Computed values

compound; symmetry; system; functional; remark; result; experiment
SrMgZn2F8; Cmmm, No. 65; ε_biax = +1.6% in the (001) plane; HSE06+BSE; -; "binding energy of the lowest direct exciton 2.006 eV; refractive index at 589 nm with excitons 1.532"; -
GaPOS3; P1, No. 1; +2.4% axial strain in the [001] direction; G0W0+BSE; -; "binding energy of the lowest direct exciton 0.629 eV; energy of the lowest bright exciton 4.811 eV; refractive index at 589 nm with excitons 2.205"; -
scheelite SrWO4; -; +1.5% axial strain in the [110] direction; HSE06+BSE; -; "binding energy of the lowest direct exciton 1.842 eV; energy of the lowest bright exciton 4.572 eV; refractive index at 589 nm with excitons 1.936"; unstrained SrWO4 (I41/a): refractive index 1.8618 (at 589 nm, in the basal plane)
BaSrV2O7; C2, No. 5; -; HSE06+BSE; -; "binding energy of the lowest direct exciton 2.192 eV; energy of the lowest bright exciton 3.359 eV; refractive index at 589 nm with excitons 1.938"; -
ScOBr; P4/nmm, No. 129; -; G0W0+BSE; -; "binding energy of the lowest direct exciton 0.651 eV; refractive index at 589 nm with excitons 2.166"; -
MgVO3; Cmcm, No. 63; -; HSE06+BSE; -; "binding energy of the lowest direct exciton 3.277 eV; energy of the lowest bright exciton 2.683 eV"; -
CO2; C2; -; HSE06+BSE; -; "binding energy of the lowest direct exciton 1.619 eV; energy of the lowest bright exciton 8.429 eV; refractive index at 589 nm with excitons 1.695"; CO2 (solid, Pa-3): refractive index 1.41 (at 589 nm)
ZrMo2O8; Pmn21; -; HSE06+BSE; -; "binding energy of the lowest direct exciton 1.286 eV; energy of the lowest bright exciton 3.614 eV; refractive index at 589 nm with excitons 2.058"; -
C2H5N3O3; Cc, No. 9; under 1 GPa; HSE06+BSE; -; "binding energy of the lowest direct exciton 2.389 eV; energy of the lowest bright exciton 3.726 eV"; -
BiAsO4; I41/amd, No. 141; constrained to the BiTaO4 lattice; HSE06+BSE; -; "binding energy of the lowest direct exciton 0.425 eV; energy of the lowest bright exciton 4.074 eV; onset of strong absorption (10 per μm) 3.881 eV; reflectance at 589 nm 16.67 %; refractive index at 589 nm 2.380"; unstrained BiAsO4 (tetrarooseveltite, scheelite type, I41/a): refractive index 2.2 (at 589 nm, mean index)
LaY2LuO6; P3m1; -; HSE06+BSE; doubtful; "binding energy of the lowest direct exciton 0.544 eV; refractive index at 589 nm with excitons 2.148"; -
SrO3; Aea2, No. 41; sheared by +4.5% between the [100] and [010] axes; HSE06+BSE; -; binding energy of the lowest direct exciton 2.544 eV; -
ScGa2AlN4; R-3m, No. 166; -; HSE06+BSE; -; "binding energy of the lowest direct exciton 0.285 eV; energy of the lowest bright exciton 3.155 eV; refractive index at 589 nm with excitons 2.709"; -
GaNbO4; C2/m, No. 12; -; HSE06+BSE; -; "binding energy of the lowest direct exciton 1.021 eV; energy of the lowest bright exciton 4.754 eV; refractive index at 589 nm with excitons 2.147"; -
XeF2; I4/mmm; +1.5% uniaxial strain along [001], other dimensions held; HSE06+BSE; -; "binding energy of the lowest direct exciton 3.550 eV; energy of the lowest bright exciton 2.705 eV"; -
AsOF; P21; +1% biaxial strain in the (010) plane, other dimensions held; HSE06+BSE; -; "binding energy of the lowest direct exciton 1.281 eV; energy of the lowest bright exciton 4.367 eV; refractive index at 589 nm with excitons 1.940"; -